crystal & space group & method & hole effective mass at 4° from the c axis [m₀] \\
\hline
Cl4HPu & P-1 & r2SCAN+rVV10 & 30 \\